Computed values

GaAu5Mg4 in No. 123 by DFT-r2SCAN -> heat of formation -0.5 eV/atom
InCdSbTe in No. 31 by DFT-HSE06 -> theoretical VBM–CBM gap 0.8 eV